Calculated properties

| Crystal | Space group | Functional | Remark | Result |
|---|---|---|---|---|
| hexagonal MoN₄WZn₂ | No. 187 | DFT (r2SCAN) | signs depend on the cell's orientation | electrooptic constant r22 0.11 pm/V |
| tetragonal As₄Ga₂SiZn | No. 121 | DFT (r2SCAN) | signs depend on the cell's orientation | electrooptic constant r63 2.47 pm/V; electrooptic constant r41 2.44 pm/V |